First-principles data

With r2SCAN, we obtain for Sc2IrPd3Sn4 [P-4m2] a color coordinate L* of 79, a redness (a*) of 1, a colour coordinate b* of 2 and a C* (CIELAB color) of 2.

Calculations on nitrogen on the sulfur site in ordered ZrSe0.5S1.5 [C2/m, monoclinic] (site 4i at 0.37 0 0.05, in the growth that favours it most) with r2SCAN+rVV10 with HSE06 band edges yield a formation energy (E_F = E_g/2) of 1.09 eV.

Calculations on U6Fe16Si7C [Fm-3m] with r2SCAN yield a U 6d partial density of states at the Fermi level per eV per U atom of 0.43, a U 5f partial density of states at the Fermi level per eV per U atom of 1.23, a Fe 3d partial density of states at the Fermi level per eV per Fe atom of 0.76, a Si 3p partial density of states at the Fermi level per eV per Si atom of 0.29 and a C 2p partial density of states at the Fermi level per eV per C atom of 0.22.

Calculations on NdSb2 [Cmce, orthorhombic] with r2SCAN yield a ħω_ph at 50% of cumulative ρ(77 K) of 10 meV.

With r2SCAN+U, we obtain for WCrCa2O6 [P-1, triclinic] a convex hull distance ΔE_hull of 42 meV atom⁻¹ and a crystal density of 5.98 g/cm^3.

Calculations on RhTiLiSi [F-43m, cubic] with PBEsol (remark: without LO-TO splitting) yield a highest-frequency Γ mode without LO–TO splitting of 473 cm^-1.

Calculations on BaLaCuCoO5 [P4mm] with r2SCAN yield an average spin moment m_s per Cu site including the moments it induces of 0.65 μ_B and an average spin moment m_s per Co site including the moments it induces of 3.58 μ_B.

Calculations on V6C5 [P3112, trigonal] with r2SCAN yield a bulk elastic modulus of 250 GPa.

With r2SCAN+U, we obtain for Mo3CaBa4O12 [Immm, orthorhombic] a linear pressure coefficient of E_g of -17.4 meV/GPa, a calculated band gap volume deformation potential of 2.52 eV, a volume dependence of the magnetic moment, ∂ln m/∂ln V of 0.53 and a B of 145 GPa.

Calculations on GaAlTeS [P3m1] with r2SCAN+rVV10 (remark: doubtful) yield a m_h* (harmonic average over directions) of 0.260 m₀.

Calculations on Ru2MoTi [Cmcm, orthorhombic] with PET-OMat-S (machine-learned potential) yield a frequency of the lowest Γ-point optical mode (negative values denote imaginary frequencies) of 108.2 cm^-1.

With r2SCAN+rVV10, we obtain for a-Ta24Zr2.9Si2.3O70.7 (remark: a learned potential made the glass) a high-frequency relative permittivity (ε_∞) of 4.09 and a static dielectric constant of 16.9.

With r2SCAN+rVV10, we obtain for a neutral K vacancy in K3B6O10Cl [R3m] (60-atom cell) (remark: doubtful: the cell isn't fully relaxed) a total spin magnetic moment of the cell of 0.524 μ_B and a maximum local spin moment of 0.180 μ_B.

Calculations on molybdenum on the niobium site in NbK3Se4 [Pnma, orthorhombic] (in the growth that favours it most) with r2SCAN+rVV10 with HSE06 band edges yield a formation energy (E_F = E_g/2) of -0.06 eV.

With r2SCAN+rVV10, we obtain for BaAsN [P-6m2, hexagonal] a K/μ of 2.64, a speed of sound (longitudinal) of 3.58 km s⁻¹, a transverse wave speed c_T of 1.80 km s⁻¹, an average acoustic velocity of 2.01 km s⁻¹, a T_D of 203 K and a κ_min of 0.46 W m⁻¹ K⁻¹.

With r2SCAN+rVV10, we obtain for Rb2SrPaSe4 [P2/m] an atomic volume of 32.9 Å³/atom.

With r2SCAN, we obtain for Hg2Ir4PrB2 [P6/mmm, hexagonal] a crystal density of 14.78 g/cm^3, an energy relative to competing phases of 48 meV atom⁻¹ and a DOS at the Fermi level of 0.36 per eV per atom.

With r2SCAN+SOC, we obtain for a sheet of Hf3TiS8 [R-3m] (2 layers) an E_vac − E_CBM of 5.57 eV.

Calculations on PbIrNb [F-43m, cubic] with r2SCAN (remark: without LO-TO splitting) yield a highest-frequency Γ mode without LO–TO splitting of 180 cm^-1.

With r2SCAN, we obtain for BaH2TeO2F4 [Pmn21, orthorhombic] an electron occupation of the 5p subshell per barium atom of 6.0, a VBM-referenced center of mass of the occupied Ba 5p partial DOS of -9.63 eV, an electron occupation of the 1s subshell per hydrogen atom of 0.3, a VBM-referenced center of mass of the occupied H 1s partial DOS of -5.98 eV, an electron occupation of the 5s subshell per tellurium atom of 1.6 and a VBM-referenced center of mass of the occupied Te 5s partial DOS of -7.96 eV.

Calculations on a vacant phosphorus site in chalcopyrite GaAs0.5P0.5 with r2SCAN with HSE06 band edges (remark: further charges may be stable) yield a ZPL position for electron capture by a center of charge +1 of 1.16 eV, an E_rel (e⁻ capture at q = +1) of 0.37 eV, an average phonon energy for electron capture in charge state +1 of 16 meV, a lower-bound Huang-Rhys factor for capture of an electron by the defect with charge +1 of 22.8, a classical electron capture barrier ΔE_b (initial charge +1) of 0.42 eV and a vertical emission energy for radiative electron capture by the +1 state of 0.79 eV.

With PBEsol, we obtain for aluminum on the nickel site in half-Heusler NiYbSb (1 in 8) a spin polarization near the Fermi level of -22.62 % and a maximum local spin moment of 0.268 μ_B.

Calculations on Fm-3m Co2FeGa(100) grown on I41/a BaMoO4(001) with r2SCAN+rVV10 yield a closest atomic contact across the interface of 1.91 Å and a potential step due to the interface dipole of 0.652 eV.

With r2SCAN, we obtain for Zn3LaAs3 [R-3, rhombohedral] an electron density-of-states effective mass of 2.5 m₀, a CB effective density of states at 300 K of 9.6e+19 per cm³, an energy distance from the lowest conduction band to the next of 0.22 eV, an effective mass of a hole (m*_h) of 0.44 m₀, a hole DOS effective mass of 0.80 m₀ and an effective valence band density of states (300 K) of 1.8e+19 per cm³.

With LDA, we obtain for Tl2HCl [P4/mmm] a C44 of 2.61 GPa and a ν_VRH of 0.362.

Calculations on NbSn2 deposited on 6H-SiC(000-1) with r2SCAN with HSE06 band edges (remark: this method failed its lab check) yield an electron injection barrier of 1.94 eV and a hole injection barrier of 0.97 eV.

Calculations on erythrosiderite (K2FeCl5·H2O) with r2SCAN+U yield an electron occupation of the 1s subshell per hydrogen atom of 0.4, a VBM-referenced center of mass of the occupied H 1s partial DOS of -7.52 eV, an electron occupation of the 3p subshell per chlorine atom of 5.6 and a VBM-referenced center of mass of the occupied Cl 3p partial DOS of -1.28 eV.

With optB86b-vdW, we obtain for Ga4SSe3Te2 [R3m] (remark: doubtful: it includes the strain energy of another functional's geometry) a formation energy from the elements of -0.36 eV/atom.

With r2SCAN, we obtain for Mg3Ba2Ge4 [C2/m, monoclinic] (remark: metallic, and in good metals electrons carry most of the heat) a K/μ of 1.35, a speed of sound (longitudinal) of 4.49 km s⁻¹, a transverse wave speed c_T of 2.74 km s⁻¹, an average acoustic velocity of 3.03 km s⁻¹, a T_D of 307 K and a κ_min of 0.64 W m⁻¹ K⁻¹.

Calculations on spinel MnCo2S4 (at 300 K) with r2SCAN yield a third- to second-order force ratio F_3/F_2 in percent at classical thermal displacements of 16, a four-phonon percentage of the total scattering rate of heat-carrying phonons of 4 and a percentage contribution of tunneling to thermal conductivity of 2.

With r2SCAN, we obtain for LiAcSiO4 [Pnma] an atomic volume of 13.1 Å³/atom.

With r2SCAN+rVV10, we obtain for BaO2F3 [P-1, triclinic] a m*_e (∥ layers) of 37 m₀, an electron density-of-states effective mass of 24 m₀, a CB effective density of states at 300 K of 3e+21 per cm³, an energy of the next same-spin conduction band above the lowest conduction band of 0.01 eV, an effective mass of a hole (m*_h) of 8.7 m₀ and an in-plane hole effective mass m*_h,∥ of 5.8 m₀.